First-principles data

r2SCAN+rVV10 gives PaRb3S8 in I-42m, no. 121 a Rb 4p orbital occupancy per atom of 6.0, a barycentre of the filled part of the Rb 4p band referenced to the valence band edge Ev of -10.63 eV, a Pa 6d orbital occupancy per atom of 2.8, a Pa 5f orbital occupancy per atom of 1.7, a barycentre of the filled part of the Pa 5f band referenced to the valence band edge Ev of -1.59 eV and a S 3p orbital occupancy per atom of 4.4. r2SCAN with HSE06 band edges predicts that N on S's site in Be2SeS in I-42d (in the growth that favours it most) (remark: further charges may be stable) has a formation energy at the VBM for charge state +1 of 3.37 eV, a formation energy at the VBM for charge state 0 of 2.44 eV and a formation energy at the VBM for charge state -1 of 2.72 eV. DFT-r2SCAN gives Hf2CuAs4 in P-4m2 a dNN(Cu–As) of 2.40 Å, a shortest As–As distance of 2.64 Å and a dNN(Hf–As) of 2.81 Å. r2SCAN+rVV10 gives InGeS3 in C2/m (at 300 K) a lattice thermal conductivity along the a axis within a single 100 nm grain of 0.78 W/mK, an intragranular κ_lat along the b axis (grain size 100 nm) of 4.6 W/mK and a grain-interior phonon thermal conductivity parallel to c at 100 nm grain size of 0.55 W/mK. r2SCAN+rVV10 gives hexagonal manganese arsenide (10-10)/orthorhombic antimony trisulfide (100) (remark: this method failed a lab check: work of separation) an ideal work of separation (W_sep) of 0.479 J/m². r2SCAN+U+rVV10 gives Rb3AgMn2Br8 in P-3m1 a hull distance of 64 meV per atom and a ρ of 3.84 g/cm3. DFT-r2SCAN predicts that ZrRh2Zn in Fm-3m has a g(EF) of 0.18 per eV per atom. DFT-r2SCAN predicts that a (001)-oriented surface of Sn4Pd2Sr3 in C2/m, no. 12 (terminated by Sr over Sn) has an outward relaxation of surface Sr atoms relative to the slab center of 0.14 Å. DFT-r2SCAN predicts that GdNi2Ga3 in P6/mmm has an unscreened free-carrier plasma energy ħω_p of 4.65 eV, a lowest principal unscreened plasma frequency of 4.21 eV, a lowest plasmon frequency of 15.10 eV, a LSPR quality factor −ε′/ε″ (λ = 633 nm) of 0.07, a solar absorptance of an opaque sample of 45 % and a light transmittance τv of a 10 nm layer of 33 %. r2SCAN with HSE06 band edges gives a lithium-for-magnesium substitution (Li_{Mg}) in CdHgMg2S4 in I-42m, no. 121 (remark: further charges may be stable) an ε(1+/1-) − Ev of 0.58 eV and an Ec − ε(1+/1-) of 2.00 eV. DFT-r2SCAN gives AgTiZr2 in P4/mmm, no. 123 a Zr-site Vzz of -0.81 ×10²¹ V/m², a η of the EFG at Zr of 0.00, a Zr quadrupolar coupling magnitude of 3.45 MHz, a maximum zirconium nuclear quadrupole resonance (NQR) frequency of 1.03 MHz, a Ti-site Vzz of 0.35 ×10²¹ V/m² and a η of the EFG at Ti of 0.00. DFT-r2SCAN gives the (111) surface of ZrMn4Al in F-43m (ending in 3 Mn over Zr) a vacuum work function of 4.36 eV. DFT-r2SCAN gives Pr5B2C5 in P4/ncc, no. 130 a real part of the dielectric constant at a wavelength of 633 nm of 4.2 and an absorptive part ε2 of the complex permittivity for 633 nm light of 9.2. DFT-r2SCAN predicts that PbCa2Rb3F9 in P-3m1, no. 164 has a Rb 4p orbital occupancy per atom of 6.0, a barycentre of the filled part of the Rb 4p band referenced to the valence band edge Ev of -9.23 eV, a Pb 6s orbital occupancy per atom of 1.9, a barycentre of the filled part of the Pb 6s band referenced to the valence band edge Ev of -4.20 eV, a Pb 6p orbital occupancy per atom of 0.7 and a barycentre of the filled part of the Pb 6p band referenced to the valence band edge Ev of -3.50 eV. DFT-r2SCAN gives HfCu3Cs2F12 in R-3m, no. 166 a magnetic moment per atom of 0.06 μ_B/atom. r2SCAN+rVV10 gives InBi3Se6 in P3m1, no. 156 a magnetic moment per atom of 0.00 μ_B/atom.